DFT results

## orthorhombic Ca3AlAs3 in Pnma
DFT (r2SCAN) results
volume: 24.6 Å³/atom

## Sc5Se6 in C2/m
DFT (r2SCAN) results
electrons per atom (filled shells, Sc 3d): 1.8
electrons per atom (filled shells, Se 4p): 4.7
band centre from the Fermi level (filled shells, Se 4p): -4.57 eV

## orthorhombic InAlN2 in Pna21
hybrid DFT (HSE06) results
theoretical least direct gap: 2.78 eV
theoretical band gap with spin-orbit coupling: 2.78 eV
lab value: Al0.5In0.5N (alloy, wurtzite, P63mc): optical gap = 2.56 eV (film, sputtered on sapphire, degenerate n-type 10^20-10^21 cm-3, Burstein-Moss shifted)

## Pnnm PtGe2(110) on F-43m BeS(110)
r²SCAN+rVV10 results
remark: this method failed a lab check: work of separation
work of separation: 0.355 J/m²

## SrRh2SiAs in I4mm
DFT (r2SCAN) results
field gradient Vzz (Si): 3.90 ×10²¹ V/m²
field gradient's asymmetry (Si): 0.00
field gradient Vzz (As): 5.87 ×10²¹ V/m²
field gradient's asymmetry (As): 0.00
quadrupole coupling size (As): 44.1 MHz
highest NQR line (As): 22.1 MHz

## rhombohedral Hf2SbSe2 in R-3m
r²SCAN+rVV10 results
nearest neighbours (Hf–Se): 2.67 Å
nearest neighbours (Hf–Sb): 2.88 Å

## orthorhombic Si2CGe in Fmm2, uniaxially strained by -2.4% along [001]
GFN1-xTB (tight binding) results
lowest optical phonon at the zone centre (negative if imaginary): 132.1 cm⁻¹

## vertical PdS2/HfS2 heterostructure of monolayers
r²SCAN+rVV10 results
binding energy: 14.38 meV/Å²
spacing: 3.237 Å
interface dipole: -0.076 eV

## orthorhombic Rb2PO3F (rubidium monofluorophosphate) in Pnma
DFT (r2SCAN) results
rms displacement along one axis at 0 K (Rb): 0.053 Å
rms displacement along one axis at 0 K (P): 0.049 Å
rms displacement along one axis at 0 K (O): 0.077 Å
rms displacement along one axis at 0 K (F): 0.082 Å

## monoclinic CdTcO4Cl in C2/m
DFT (r2SCAN) results
energy above hull: 10 meV/atom
cohesive energy: 4.31 eV/atom
density: 3.63 g/cm³

## monoclinic MgGeS3 in P21/c
r²SCAN+rVV10 results
nearest neighbours (Ge–S): 2.21 Å
nearest neighbours (Mg–S): 2.49 Å

## trigonal HgCoNpO6 in P-31c
r²SCAN+U results
energy above hull: 104 meV/atom
density: 8.58 g/cm³
formation energy with spin-orbit coupling: -1.757 eV/atom